First-principles data

rhombohedral Ba3LaRhO6 (R-3c)
functional: r²SCAN
specific heat at constant volume at 298 K: 0.317 J/(g K)

α-AgF2 (Pbca)
functional: r²SCAN
specific heat at constant volume at 298 K: 0.458 J/(g K)

triclinic MnMoF6 (P-1)
functional: r2SCAN+U
specific heat at constant volume at 298 K: 0.633 J/(g K)

trigonal KPtIO6 (P312)
functional: r²SCAN
specific heat at constant volume at 298 K: 0.362 J/(g K)